r²SCAN gives the Y$_{5}$Si$_{3}$/InAs (110) contact an interface energy of -1.12 J/m².
r²SCAN predicts that the Ni$_{2}$Si/GaAs (110) contact has an interface energy of 1.48 J/m².